Computed values

Ba3NiGe2O8 (P-3m1) by r2SCAN+U → electrons per atom (filled shells, Ge 4p) 1.0, band centre from the valence band top (filled shells, Ge 4p) -3.26 eV, electrons per atom (filled shells, O 2p) 5.2, band centre from the valence band top (filled shells, O 2p) -1.57 eV
Mg3CdTe4 (P-43m), Li_{Mg} center by r2SCAN+rVV10 with HSE06 band edges → transition level above valence band (0/-1) 0.58 eV, transition level below conduction band (0/-1) 2.18 eV
YZnSbS (R-3m) by r2SCAN+D3(BJ) → hole mass (harmonic mean over directions) 0.284 m_e
Na9ScMo6O24 (R-3) by r²SCAN → hole mass (in the ab plane) 28 m_e, hole mass (along c) 23 m_e
AgCrSnS4 (Imma) by r²SCAN → rms displacement at 298 K (Sn, a) 0.099 Å, rms displacement at 298 K (Sn, b) 0.084 Å, rms displacement at 298 K (Sn, c) 0.087 Å, rms displacement at 298 K (S, a) 0.088 Å, rms displacement at 298 K (S, b) 0.088 Å, rms displacement at 298 K (S, c) 0.088 Å
2H-Ag by r²SCAN → absorption of a small sphere in water (400 to 700 nm) 54 μm²/μm³, absorption of a small sphere in water (700 to 1350 nm) 0.65 μm²/μm³
Pr3Cu4Sn4 (Immm) by r²SCAN → formation energy -0.58 eV/atom
SnSe2 (R-3m), +2% uniaxial strain along [11-20] by vdW-DF-cx → density of states within about 0.2 eV of the Fermi level 0.153 states/eV per atom, mean Fermi velocity 2.451 10⁵ m/s, energy relative to the unstrained cell 2.677 meV/atom, uniaxial stress, positive in tension 1.562 GPa